DFT results

* triclinic Tl2Zn(H2P2O7)2·2H2O (P-1, triclinic): r2SCAN elastic constant C24 3.1 GPa, elastic constant C25 2.2 GPa, elastic constant C26 -2.0 GPa, elastic constant C34 5.3 GPa, elastic constant C35 3.6 GPa, elastic constant C36 0.2 GPa
* trigonal Bi4S9Y2 (P-3c1, trigonal): r2SCAN+rVV10 elastic constant C11 98.5 GPa, elastic constant C12 61.0 GPa, elastic constant C13 56.2 GPa, elastic constant C33 82.9 GPa, elastic constant C44 26.3 GPa, elastic constant C14 -3.7 GPa
* Pd5Zn2Si (Pbam): r2SCAN elastic constant C11 212 GPa, elastic constant C12 111 GPa, elastic constant C13 147 GPa, elastic constant C22 265 GPa, elastic constant C23 143 GPa, elastic constant C33 246 GPa
* monoclinic MnNi3O16P4 (Pm, monoclinic): r2SCAN+U elastic constant C46 -2.0 GPa
* triclinic CaFe2O14P4 (P-1, triclinic): r2SCAN+U elastic constant C24 2.7 GPa, elastic constant C25 -28.4 GPa, elastic constant C26 6.2 GPa, elastic constant C34 -11.0 GPa, elastic constant C35 -13.4 GPa, elastic constant C36 15.7 GPa
* triclinic C16H11ClOSe (P-1, triclinic): r2SCAN+rVV10 elastic constant C11 19.4 GPa, elastic constant C12 8.2 GPa, elastic constant C13 6.3 GPa, elastic constant C22 15.8 GPa, elastic constant C23 10.8 GPa, elastic constant C33 26.0 GPa
* monoclinic Cl7KMo2O2 (C2/c, monoclinic): r2SCAN+U+rVV10 elastic constant C44 9.0 GPa, elastic constant C55 6.8 GPa, elastic constant C66 3.6 GPa, elastic constant C15 -0.4 GPa, elastic constant C25 -1.4 GPa, elastic constant C35 -3.1 GPa
* SrAu2(SO4)4 (C2/c): r2SCAN elastic constant C46 2.4 GPa